crystal	space group	method	anisotropic Eliashberg Tc (r2SCAN) [K]
MgZr5N6	C2/m, monoclinic	anisotropic Eliashberg theory in r²SCAN	7.0